Q: What does HSE06+D3 give for monoclinic CuF2 [P21/c] (remark: in its own antiferromagnetic order)?
A: The net magnetisation per formula unit is 0.00 μB.

Q: What does r2SCAN+rVV10 give for MoGa3Al12Sb15P [R3m] (remark: the magnetic order is undecided)?
A: The total magnetic moment per formula unit is 3.00 μB.

Task: estimate the r2SCAN+U result for Fe2Ba3O8 [C2/m].
Answer: net moment 0.00 μB/formula unit

Q: What does DFT (PBEsol) give for MoKBr6 [R-3m] (remark: another spin order may be lower)?
A: The net magnetisation per formula unit is 1.00 μB.

Task: estimate the r2SCAN+rVV10 result for FeNaF3 [Cmcm] (remark: other calculations of this phase find no net moment).
Answer: net magnetic moment 4.0 μB per formula unit

Task: estimate the DFT (r2SCAN) result for ZnTi2N MAX phase.
Answer: net magnetisation per formula unit 0.00 μB

Task: estimate the hybrid DFT (HSE06) result for CdMgGe2P4 [Pc].
Answer: total magnetic moment 0.00 μB/formula unit

Q: What does DFT (r2SCAN) give for Pt4PdCo [P4/mmm]?
A: The total magnetic moment per formula unit is 3.69 μB.